First-principles data

- scheelite-type barium molybdate: DFT-r2SCAN thermal pressure coefficient along the a axis at room temperature 1.9 MPa/K, thermal pressure coefficient along the b axis at room temperature 1.9 MPa/K, ∂Pc/∂T at constant strain at room temperature 2.5 MPa/K
- ZrFeP (No. 62): DFT-r2SCAN thermal pressure coefficient along the a axis at room temperature 4.4 MPa/K, thermal pressure coefficient along the b axis at room temperature 5.3 MPa/K, ∂Pc/∂T at constant strain at room temperature 2.8 MPa/K